Simulation summary

Formula & Symmetry & Method & Number of electrons in occupied 1s states per H atom & Occupied H 1s band center relative to the valence band maximum [eV] & Number of electrons in occupied 5p states per I atom & Occupied I 5p band center relative to the valence band maximum [eV] \\
\hline
RaHI & #129 & r2SCAN+rVV10 & 1.7 & -0.93 & 5.7 & -1.89 \\